{"formula": "As1 Cl2 Pu2", "sg": "P-3m1", "xc": "r2SCAN+rVV10", "states at Fermi level with spin-orbit coupling [per eV per atom]": 1.30}
{"formula": "cadmium(II) selenide", "sg": "P42/mnm", "xc": "r2SCAN", "lowest optical phonon at the zone centre (negative if imaginary) [cm⁻¹]": 11.40}
{"formula": "Ag2 Be1 S4 Sn1", "sg": "I-4", "xc": "r2SCAN", "powder d [pm/V]": 36.5, "largest d with pump and harmonic polarised alike [pm/V]": 49.9, "Miller ratio [pm/V]": 0.201}
{"formula": "cesium magnesium ferrocyanide", "sg": "Fm-3m", "case": "n-type conduction", "xc": "r2SCAN+SOC", "Seebeck coefficient at 300 K (doping 1e+18 per cm³) [μV/K]": -717, "Seebeck coefficient at 300 K (doping 1e+19 per cm³) [μV/K]": -520, "Seebeck coefficient at 300 K (doping 1e+20 per cm³) [μV/K]": -328, "Seebeck coefficient at 300 K (doping 1e+21 per cm³) [μV/K]": -164}
{"formula": "Sc2MgPt3", "sg": "P4/mmm", "xc": "r2SCAN", "unscreened plasma energy of free electrons [eV]": 6.89, "least unscreened plasma energy over polarisations [eV]": 6.70, "lowest plasmon [eV]": 11.64, "plasmonic quality −ε1/ε2 at 633 nm": 0.90, "sunlight absorbed by an opaque piece [%]": 32, "daylight through a 10 nm film [%]": 42}
{"formula": "Ga2 Ge1 Ni9", "sg": "P-3m1", "xc": "mBEEF", "density of states within about 0.4 eV of the Fermi level [states/eV per atom]": 0.550, "spin polarisation near the Fermi level [%]": -45.73, "largest spin moment on one atom [μB]": 0.325}
{"formula": "Ni6GaGe", "sg": "P4/mmm", "xc": "r2SCAN", "states at the Fermi level per eV per atom of its element (Ni 3d)": 0.79, "states at the Fermi level per eV per atom of its element (Ga 4s)": 0.067, "states at the Fermi level per eV per atom of its element (Ga 4p)": 0.058, "states at the Fermi level per eV per atom of its element (Ge 4s)": 0.011, "states at the Fermi level per eV per atom of its element (Ge 4p)": 0.084}
{"formula": "Bi2RuAlO6", "sg": "R-3", "case": "+1.5% biaxial strain in the (0001) plane, other dimensions held", "xc": "r2SCAN", "mean distance to the nearest neighbour [Å]": 2.037, "shortest distance from Bi to its first shell of neighbours [Å]": 2.375, "longest distance from Bi to its first shell of neighbours [Å]": 2.436}